First-principles data

compound, space group, theory, result
tetragonal BMo₂(001) slab, -, r2SCAN+rVV10, E_surf 3.40 J m⁻²
CRuTiW, "P6₃mc, #186", r2SCAN meta-GGA, V/N 12.7 Å^3/atom
Ca₂Mn₃O₁₂Sb₂, "R3, #146", r2SCAN meta-GGA, theoretical density 4.96 g cm⁻³; formation energy ΔE_cp relative to the most competing phases 36 meV per atom; atomization energy per atom 4.99 eV/atom
B₂CRh₂Th, "I4/mmm, #139", r2SCAN meta-GGA, incompressibility 230 GPa